Calculated properties

compound  symmetry  functional  result
GaP3  R-3m  PET-MAD-S 1.6 (machine-learned potential)  volume of the unit cell (hexagonal axes, Z = 6) 421.6 Å³
β-Sn₃N₄  -  DFT (PBEsol)  volume of the unit cell (14 atoms) 232.1 Å³; volume per atom 16.58 Å³